{"formula": "W₃ZrS₇Te", "sg": "#156", "xc": "r2SCAN+D3(BJ)", "average volume per atom [Å³/atom]": 19.8}
{"formula": "sphalerite-type cadmium telluride", "case": "vacancy on the tellurium sublattice next to a vacancy on the tellurium sublattice", "xc": "DFT-r2SCAN", "(+2/+4) transition level above the valence band [eV]": 0.07, "(0/+2) transition level above the valence band [eV]": 0.77}
{"formula": "SrGe on InAlP2(001)", "xc": "r2SCAN with HSE06 band edges", "remark": "this method failed its lab check", "electron Schottky barrier [eV]": 1.42, "hole Schottky barrier [eV]": 0.81}
{"formula": "In₃Al₂Sb₂As₃", "sg": "#160", "case": "ε_[1-100] = +2%, uniaxial", "xc": "DFT-PBEsol", "softest optical mode frequency at q = 0 (negative if unstable) [1/cm]": 27.67}
{"formula": "C14 HfAl₂", "sg": "#194", "xc": "HSE06+D3", "formation energy [eV atom⁻¹]": -0.54}
{"formula": "Sn₂GeTe₃", "sg": "#164", "xc": "r2SCAN+rVV10", "formation energy [eV atom⁻¹]": -0.19}
{"formula": "C₁₄H₁₂AgN₃O₅", "sg": "#2", "xc": "r2SCAN+rVV10", "mean Bader charge on silver atoms [e]": 0.65, "mean Bader charge on carbon atoms [e]": 0.30, "mean Bader charge on oxygen atoms [e]": -0.80, "mean Bader charge on nitrogen atoms [e]": -0.59, "mean Bader charge on hydrogen atoms [e]": 0.08}
{"formula": "SrHfSi₃O₉", "sg": "#188", "xc": "DFT-r2SCAN", "remark": "signs depend on the cell's orientation", "ionic Pockels coefficient r22 [pm/V]": -0.74}